Mg$_2$ZnO$_3$ (magnesium zinc oxide) (Cmc2$_1$), missing Mg atom by r²SCAN with HSE06 band edges -> emission bandwidth at room temperature for electron capture by a center of charge -1 0.57 eV
Cu2MgSiTeSe3 (Cm), Dy on Cu's site by r²SCAN with HSE06 band edges (remark: further charges may be stable) -> luminescence band width at room temperature for capture of a hole by the defect with charge 0 0.39 eV
AgAlTeSe (I2$_1$2$_1$2$_1$), missing Se atom by r²SCAN+rVV10 with HSE06 band edges -> luminescence band width at room temperature for capture of a hole by the defect with charge -1 0.24 eV
orthorhombic SrSnO3 (Pnma), Al on Sn's site by r²SCAN with HSE06 band edges (remark: further charges may be stable) -> emission bandwidth at room temperature for electron capture by a center of charge 0 0.62 eV
K$_2$ZrGe$_2$O$_7$ (C2/c), Sb dopant on a Ge site by r²SCAN with HSE06 band edges (remark: further charges may be stable) -> luminescence band width at room temperature for capture of a hole by the defect with charge -1 0.74 eV
beta-Si$_3$N$_4$ (P6$_3$/m), C dopant on a Si site by DD-RSH-CAM -> luminescence band width at room temperature for capture of a hole by the defect with charge -1 0.85 eV
CaAg$_2$O$_4$ (calcium silver oxide) (I4$_1$/a), missing O atom by r²SCAN with HSE06 band edges -> luminescence band width at room temperature for capture of a hole by the defect with charge 0 0.25 eV
2H-MoTe$_2$, missing Te atom by HSE06 -> luminescence band width at room temperature for capture of a hole by the defect with charge -1 0.17 eV